Simulation summary

| Compound | Space group | Functional | Powder d [pm/V] | Largest d with pump and harmonic polarised alike [pm/V] | Refractive index | Miller ratio [pm/V] |
|---|---|---|---|---|---|---|
| cubic Au₃InTe₄Ti | P4̄3m | r²SCAN | 122 | 167 | 3.569 | 0.076 |